compound & symmetry & functional & result \\
\hline
monoclinic ZnSc$_6$P$_2$S$_3$ & C2/m & DFT (r2SCAN) & volume of the unit cell (Z = 2) 443.5 Å³ \\
cubic Cs$_2$TeF$_6$ & Fm$\bar{3}$m & DFT (r2SCAN) & volume of the unit cell (Z = 4) 805.0 Å³ \\
niobium & - & rSCAN & volume of the unit cell 35.89 Å³; number of atoms in the cell 2 \\
monoclinic PtSnTi$_2$S$_8$ & P2/m & rev-vdW-DF2 & volume of the unit cell 240.8 Å³; number of atoms in the cell 12 \\